* AuSnGeTe3 (space group P2_1/m): HSE06 theoretical band gap with SOC 0.00 eV
* CePt2B (space group P6_222): r²SCAN theoretical band gap with SOC 0.00 eV
* Ce3Hf2ZrP6 (space group C2/m): r²SCAN theoretical band gap with SOC 0.00 eV
* Rh5Sn (space group C2/m): r²SCAN theoretical band gap with SOC 0.00 eV
* TlRhPaS3 (space group Cmcm): r²SCAN theoretical band gap with SOC 0.00 eV
* SrFeSn3 (space group I4mm): r²SCAN theoretical band gap with SOC 0.00 eV
* PdAu (space group Pmma): r²SCAN theoretical band gap with SOC 0.00 eV
* La2Pt9Al (space group Cmmm): r²SCAN theoretical band gap with SOC 0.00 eV
* Ga12PoS11 (space group P31m): HSE06+D3 theoretical band gap with SOC 1.93 eV, calculated density 4.43 g/cm3, energy above the convex hull of competing phases 18 meV atom⁻¹
* MoSe1.267Te0.733 (space group P6_3/mmc), disordered solid solution: HSE06 theoretical band gap with SOC 1.32 eV, theoretical min. direct gap 1.74 eV, theoretical bandgap bowing coefficient b -0.04 eV
* Hf2ZrNi2Pd2P4 (space group Pm): HSE06 theoretical band gap with SOC 0.00 eV
* RhIrBi6 (space group P-1): r2SCAN+rVV10 theoretical band gap with SOC 0.00 eV
* V2Ni3Ir4 (space group C2/m): r²SCAN theoretical band gap with SOC 0.00 eV
* V4Pd5Pt4 (space group I4/m): r²SCAN theoretical band gap with SOC 0.00 eV
* CsRhNpS3 (space group P2_1/m): r2SCAN+rVV10 theoretical band gap with SOC 0.00 eV
* Pb5SnBr12 (space group C2/m): HSE06 theoretical band gap with SOC 2.41 eV
* Nb2WSi6 (space group C222): r²SCAN theoretical band gap with SOC 0.00 eV
* Y2IrAl (space group P2_1/m): r²SCAN theoretical band gap with SOC 0.00 eV
* TbNiSn (space group Pnma): r²SCAN (remark: 4f levels left out) theoretical band gap with SOC 0.00 eV
* Rb2MnIr3O12 (space group R-3m): r²SCAN theoretical band gap with SOC 0.00 eV
* Ba2PdCu3Sn4 (space group P-4m2): r²SCAN theoretical band gap with SOC 0.00 eV
* Cs2Pd2ThTe4 (space group C2/m): HSE06 theoretical band gap with SOC 0.00 eV
* MgNiAu6 (space group P4/mmm): r²SCAN theoretical band gap with SOC 0.00 eV
* Sc2W2Si2C (space group C2/m): r²SCAN theoretical band gap with SOC 0.00 eV